Simulation summary

1. Au4Al3 [I4/mmm]: r2SCAN meta-GGA resistivity at 300 K 18.0 μΩ cm
2. strontium iodate (Sr(IO3)2) [#2]: r2SCAN meta-GGA electrons per atom (filled shells, I 5p) 2.2, band centre from the valence band top (filled shells, I 5p) -4.81 eV, electrons per atom (filled shells, O 2p) 5.0, band centre from the valence band top (filled shells, O 2p) -2.05 eV
3. Be2CuPt3 [#123]: r2SCAN meta-GGA volume 12.0 Å³/atom
4. Zn(NH3)CO3 [#33], holes: r²SCAN + SOC Seebeck coefficient at 600 K (doping 1e+18 per cm³) 787 μV/K, Seebeck coefficient at 600 K (doping 1e+19 per cm³) 589 μV/K, Seebeck coefficient at 600 K (doping 1e+20 per cm³) 391 μV/K, Seebeck coefficient at 600 K (doping 1e+21 per cm³) 200 μV/K
5. K4Ni3O6 [#1]: r²SCAN+U Neel temperature 3.1 K, mean field temperature 13 K, Curie Weiss temperature -1.7 K, magnon bandwidth 8.9 meV, fastest magnon speed 2.9 km/s, slowest magnon speed 0.42 km/s
6. Ni6GaTe2 [I4mm]: r2SCAN meta-GGA width of hyperbolic range 0.00 eV, mean interband ε2 from 800 to 2500 nm 49
7. P4ON6 [Pnnm], Cl on O's site, in equilibrium with the phases into which the crystal would decompose: r²SCAN with HSE06 band edges formation energy with Fermi level in mid gap 2.94 eV
8. InGaS3 [Cmc21]: r2SCAN meta-GGA powder d 5.32 pm/V, largest d with pump and harmonic polarised alike 6.46 pm/V, Miller ratio 0.044 pm/V
9. CuUO4 [P21/c]: r²SCAN and HSE06 static dielectric constant 12.7
10. TiWIr6 [P4/mmm]: r2SCAN meta-GGA resistivity times mean free path along worst axis 14.1 ×10⁻¹⁶ Ω m²
11. Ba2O6SrTe [#148], electrons: HSE06 + SOC Seebeck coefficient at 300 K (doping 1e+18 per cm³) -389 μV/K, Seebeck coefficient at 300 K (doping 1e+19 per cm³) -200 μV/K, Seebeck coefficient at 300 K (doping 1e+20 per cm³) -61 μV/K
12. a-SiSrON (35 at.% Si, 7.2 at.% Sr, 19.1 at.% O and 38.7 at.% N): r²SCAN+rVV10 (remark: a learned potential made the glass) density 3.15 g/cm³